Calculated properties

Crystal; Space group; Functional; Result
NaCl-type calcium telluride; -; PBEsol; conventional cell volume (Z = 4) 249.0 Å³
hafnium silicate; P-3m1; MACE-MPA-0 (machine-learned potential); conventional cell volume (Z = 2) 274.6 Å³
TaNbRu; Fmmm; r2SCAN; conventional cell volume (24 atoms) 412.7 Å³
Sr2TiSnO6; P4/mbm; optB88-vdW; "conventional cell volume (20 atoms) 256.3 Å³; volume per atom 12.81 Å³"
vacancy-ordered double perovskite cesium hafnium iodide; -; RPBE; conventional cell volume (36 atoms) 2032 Å³
ReHfSe4; Cmmm; rMS-RPBEl; "conventional cell volume 283.7 Å³; number of atoms in the cell 12"
MgMnPtO6; P-31c; r2SCAN; "conventional cell volume 175.7 Å³; number of formula units Z 2; volume per atom 9.760 Å³"
Sn5Ge4Si; R3m; MACE-MPA-0 (machine-learned potential); "conventional cell volume (hexagonal axes) 866.1 Å³; number of formula units Z 3; volume per atom 28.87 Å³"